Computed values

| formula | space group | case | functional | remark | result |
|---|---|---|---|---|---|
| tetragonal Zr4IrGa | I422, no. 97 | - | PET-OMat-S (machine-learned potential) | - | lowest optical phonon frequency at Γ (imaginary shown as negative) 60.68 1/cm |
| triclinic tristrontium tungstate (Sr3WO6) | P1, no. 1 | - | r2SCAN+U | - | volumetric mass density 6.29 g cm⁻³; energy above the convex hull of competing phases -24 meV per atom |
| tetragonal Ti2VPd | P4/mmm, no. 123 | - | DFT (PBEsol) | - | modulus of rigidity 59 GPa; tensile modulus 158 GPa |
| hexagonal Ti3V2As3 | P63/mcm, no. 193 | - | DFT (r2SCAN) | - | product of resistivity and electron mean free path along the least favourable axis 27.4 ×10⁻¹⁶ Ω m²; spin polarization P of the electric current -2 % |
| orthorhombic AgBiZnO4 | Imma, no. 74 | - | r2SCAN+SOC | The undoped crystal's own electrons and holes change the coefficient by 10 μV/K or more up to 10²¹ per cm³ at 300 K, up to 10²¹ at 600 K and up to 10²¹ at 900 K, and the second set's often at heavier doping and lower temperature too. Those values, of which some even have their sign reversed, hang on the overlap, and on giving electrons and holes the same relaxation time. r2SCAN can close a real gap. HSE06 gives these bands a gap of 0.37 eV; The holes are so heavy that they may hop rather than move in bands, which the calculation assumes | intrinsic S_aa(300 K) -17 μV K⁻¹; intrinsic S_aa(600 K) -51 μV K⁻¹; intrinsic S_aa(900 K) -63 μV K⁻¹; intrinsic Seebeck coefficient along the b axis at room temperature -35 μV K⁻¹; intrinsic Seebeck coefficient along the b axis at 600 K -65 μV K⁻¹; intrinsic Seebeck coefficient along the b axis at 900 K -78 μV K⁻¹ |
| rhombohedral ordered In0.5Al0.5Sb | R3m, no. 160 | (11-20)-oriented surface, 9.0 Å film | PBEsol+D3 | - | surface ionisation energy 4.67 eV |
| rhombohedral Ba2PdTe | R-3m, no. 166 | - | DFT (LDA) | without LO-TO splitting | top zone-centre optical mode 121 1/cm |
| monoclinic NbFeNiAs | P21, no. 4 | - | r2SCAN+rVV10 | - | volumetric mass density 8.64 g cm⁻³; energy above the convex hull of competing phases 188 meV per atom; cohesive energy of the solid 5.20 eV/atom; total DOS at the Fermi energy 0.45 per eV per atom |